formula  space group  functional  remark  net moment per formula unit [μB]
Cs2Pt3S4  P63/mmc  r2SCAN+rVV10  -  0.00
Ni9O10  P-1  r2SCAN+U  -  0.00
PdFe  Pm-3m  MS2  not the ground state  3.45
ZrVSe4  P2/m  rVV10+SOC  -  1.13
Ti3CN  C2/m  DFT (r2SCAN)  -  0.00
GdCu2In  Fm-3m  DFT (r2SCAN)  other calculations of this phase find no net moment  7.20
KSr2Ni2O6  C2/c  r2SCANh  -  0.00
LiMg2In  F-43m  DFT (r2SCAN)  -  0.00